{"compound": "ordered Mg0.5Cd0.5S", "space_group": "Cm, no. 8", "method": "r2SCAN shifted to the HSE06 gap", "direct absorption onset at α = 1 μm⁻¹ [eV]": 3.19, "calculated E_onset − Eg [eV]": 0.07, "direct absorption onset at α = 10 μm⁻¹ [eV]": 4.12, "α_direct at λ = 589 nm [per μm]": 0.00, "limiting efficiency of a 0.5-micrometre-thick solar cell based on the direct absorption spectrum [%]": 2.9}